Task: estimate the r2SCAN result for Ti3Sn7O20 (space group Cmmm, No. 65).
Answer: lattice thermal conductivity in r2SCAN at 300 K in the best direction 18.71 W/(m K)